First-principles data

Ba2Pt2In (#15) by r2SCAN meta-GGA => hull distance 5 meV atom⁻¹, cohesive energy per atom 4.41 eV per atom, density of states at the Fermi energy 0.30 per eV per atom, bare Sommerfeld coefficient 3.60 mJ/(mol K²), density 9.37 g/cm3, formation energy with SOC -0.811 eV per atom